orthorhombic BaMgPt₂O₆ [Amm2, #38] | DFT-PBEsol | lowest Γ-point phonon frequency excluding acoustic modes (imaginary reported as negative): 77.31 cm^-1
IrPtNi2Al4 [I4mm] | MACE-MPA-0 (machine-learned potential) | lowest Γ-point phonon frequency excluding acoustic modes (imaginary reported as negative): 84.30 cm^-1
tetragonal ordered Cs₀.₅Li₀.₅I [P4/nmm, #129] | r²SCAN+D4 | lowest Γ-point phonon frequency excluding acoustic modes (imaginary reported as negative): 22.38 cm^-1 | mean clamped-ion dielectric constant: 3.065 | zero-frequency electronic refractive index (directional average): 1.751 | birefringence (n_e − n_o): -0.034
monoclinic Pb₄S₂SeTe [Cm, #8] | DFT-PBEsol | lowest Γ-point phonon frequency excluding acoustic modes (imaginary reported as negative): 27.96 cm^-1
Ni5FeCo4 [P4/mmm] | MEAM (force field) | lowest Γ-point phonon frequency excluding acoustic modes (imaginary reported as negative): 89.21 cm^-1
rhombohedral ordered Sn₀.₉Si₀.₁ [R3m, #160], +3% biaxial strain in the (0001) plane | DFT (r2SCAN) | lowest Γ-point phonon frequency excluding acoustic modes (imaginary reported as negative): 28.17 cm^-1
CdZn4Se4Te [Imm2], at 1 GPa | DFT-PBEsol | lowest Γ-point phonon frequency excluding acoustic modes (imaginary reported as negative): 33.11 cm^-1
hexagonal BaPtSe [P6₃/mmc, #194] | DFT-PBEsol | lowest Γ-point phonon frequency excluding acoustic modes (imaginary reported as negative): 49.24 cm^-1
cubic GeF₄ [I4̄3m, #217] | MACE-MPA-0+D3(BJ) (machine-learned potential) | lowest Γ-point phonon frequency excluding acoustic modes (imaginary reported as negative): 100.0 cm^-1
Bi3InO [Pm-3m] | hybrid DFT (HSE06) (remark: doubtful) | lowest Γ-point phonon frequency excluding acoustic modes (imaginary reported as negative): -57.93 cm^-1
trigonal GaAl₃SbAs₃ [P3m1, #156] | PET-OMAD-S (machine-learned potential) | lowest Γ-point phonon frequency excluding acoustic modes (imaginary reported as negative): 46.15 cm^-1
InGa3P3Sb [R3m] | DFT (r2SCAN) | lowest Γ-point phonon frequency excluding acoustic modes (imaginary reported as negative): 45.70 cm^-1
tetragonal LaAlGe [I4₁md, #109] | DFT (r2SCAN) | lowest Γ-point phonon frequency excluding acoustic modes (imaginary reported as negative): 76.37 cm^-1
CdGa4Bi4Se [R3m] | PET-OMAD-S (machine-learned potential) | lowest Γ-point phonon frequency excluding acoustic modes (imaginary reported as negative): 18.93 cm^-1
hexagonal TiPdGe [P6̄m2, #187] | SevenNet-0 (machine-learned potential) | lowest Γ-point phonon frequency excluding acoustic modes (imaginary reported as negative): 79.05 cm^-1
orthorhombic Ag₄Zn₂InGa [Cmmm, #65] | DFT-PBEsol | lowest Γ-point phonon frequency excluding acoustic modes (imaginary reported as negative): 24.52 cm^-1